First-principles data

Mg2Pd2Zn3 (C2/m) | r²SCAN | elastic constant C46 5.5 GPa
cubic Mn₃Cr₄CmO₁₂ (Im-3, #204) | r2SCAN+U | magnitude of the spin contribution to the manganese magnetic moment in the presence of SOC 3.44 μ_B | magnitude of the spin contribution to the chromium magnetic moment in the presence of SOC 2.41 μ_B | absolute local spin moment on curium including SOC 6.44 μ_B | net spin moment μS from a spin-orbit calculation 17.16 μB per formula unit
ReMoS₄, nanosheet | r²SCAN | electron work function 4.5 eV
cubic Rb₂MnH₆ (Fm-3m, #225) | r2SCAN+rVV10 | total magnetic moment per atom 0.0 μB per atom
Pnnm Pd2B(010) on Fm-3m BaO(100) | r2SCAN+rVV10 | smallest cross-interface atomic separation 2.03 Å | dipole-induced potential shift at the interface 2.53 eV
monoclinic BaMg₃Al₂ (C2/m, #12) | r²SCAN (remark: metallic, and in good metals electrons carry most of the heat) | bulk-to-shear modulus ratio 1.72 | longitudinal acoustic velocity 4.95 km s⁻¹ | shear wave velocity 2.83 km s⁻¹ | Debye-averaged speed of sound 3.15 km s⁻¹ | Debye temperature 312 K | minimum lattice thermal conductivity 0.65 W m⁻¹ K⁻¹
cubic Na₃AsS₃ (sodium thioarsenite) (P2₁3, #198), interstitial Na | r2SCAN with HSE06 band edges (remark: further charges may be stable) | ZPL energy for hole capture by the 0 charge state 2.18 eV | structural relaxation energy after a defect of charge 0 captures a hole 1.57 eV | avg. phonon energy (h⁺ capture at q = 0) 13 meV | lower bound on the HR factor for hole capture at charge 0 125.2 | crossing-point barrier for nonradiative multiphonon hole capture by the center in charge state 0 0.06 eV
tetragonal PtCuAu (I4mm, #107) | r²SCAN | average Bader volume of Pt 17.0 Å3 | average Bader volume of Cu 10.3 Å3 | average Bader volume of Au 16.9 Å3